First-principles data

Ta4Nb5 [I4/mmm]
functional: r2SCAN meta-GGA
theoretical bandgap energy: 0.0 eV